Q: What does r²SCAN give for C49-TiSi2(131)/Si(111) interface with Ni substituted for Ti (1.3 x 10^14 cm^-2) (remark: another sort of site lies lower; a nearly equal site gives another shift; an idealized interface; this method failed its lab check)?
A: The energy change on moving the dopant from bulk C49-TiSi2 to the interface is -1.31 eV and the change in n-type Schottky barrier height (doped − undoped) is 0.00 eV.

Q: What does r²SCAN give for NiSi(101)/Si(111), Cu interstitial at the interface (0.97 x 10^14 cm^-2) (remark: another sort of site lies lower; an idealized interface; this method failed its lab check)?
A: The solute segregation energy ΔE_seg referenced to a bulk-like site in Si is -1.69 eV, the E(solute at interface) − E(solute in bulk NiSi) is -1.69 eV and the change in n-type Schottky barrier height (doped − undoped) is 0.13 eV.

Q: What does HSE06 give for Co_Ni at the NiSi2(110)/Si(110) interface (1.59 x 10^14 cm^-2) (remark: an idealized interface; the same calculation in r2SCAN failed its lab check)?
A: The E(solute at interface) − E(solute in bulk NiSi2) is 0.12 eV and the change in n-type Schottky barrier height (doped − undoped) is -0.01 eV.

Task: estimate the r²SCAN result for Se_Si substitutional impurity at the NiSi2(111)∥Si(111) interface, type-B orientation (1.95 x 10^14 cm^-2) (remark: an idealized interface; this method failed its lab check).
Answer: solute segregation energy ΔE_seg referenced to a bulk-like site in Si -1.01 eV, E(solute at interface) − E(solute in bulk NiSi2) -1.29 eV, E(impurity in NiSi2) − E(impurity in Si) 0.29 eV and change in n-type Schottky barrier height (doped − undoped) -0.42 eV